{"compound": "Ag3 Ca2 Ga2", "space_group": "No. 12", "method": "r²SCAN", "conventional cell volume (Z = 2) [Å³]": 299.0}
{"compound": "CsFeSe2", "space_group": "C2/m", "method": "r2SCAN+rVV10", "unit-cell volume [Å³]": 495.4, "number of formula units Z": 4}
{"compound": "Al1 Au1 O6 Ti2", "space_group": "No. 123", "method": "PBEsol", "unit-cell volume (10 atoms) [Å³]": 108.9, "volume per atom [Å³]": 10.89}
{"compound": "C2 N2 Ta1 Zr3", "space_group": "No. 166", "method": "r²SCAN", "volume of the conventional unit cell (hexagonal axes) [Å³]": 289.0, "number of atoms in the cell": 24}
{"compound": "omega-Ti", "method": "PW91", "volume of the unit cell (3 atoms) [Å³]": 51.08}
{"compound": "h-TiAl2", "method": "PET-OMAD-S (machine-learned potential)", "unit-cell volume [Å³]": 186.6, "number of atoms in the cell": 12}
{"compound": "C12H10MnN2O6", "space_group": "No. 15", "method": "r2SCAN+rVV10", "unit cell volume [Å³]": 1127, "number of formula units Z": 4, "volume per atom [Å³]": 9.090}
{"compound": "AlB3P4", "space_group": "Amm2", "method": "LDA", "unit cell volume [Å³]": 540.9, "number of formula units Z": 4}
{"compound": "Ir2 Mg3 Rh1 Si3", "space_group": "No. 189", "method": "SG4", "unit cell volume [Å³]": 130.3, "number of atoms in the cell": 9}
{"compound": "Ga1 Sn2 Y6", "space_group": "No. 189", "method": "SevenNet-l3i5 (machine-learned potential)", "volume of the unit cell [Å³]": 255.8, "number of atoms in the cell": 9}
{"compound": "As1 Nb7 Ni1 O32 V7", "space_group": "No. 1", "method": "r2SCAN+U", "conventional cell volume (Z = 1) [Å³]": 513.6}
{"compound": "Ni2 Sc3 Zn1", "space_group": "No. 123", "method": "MS-PBEl", "volume of the conventional unit cell (Z = 1) [Å³]": 101.4, "volume per atom [Å³]": 16.90}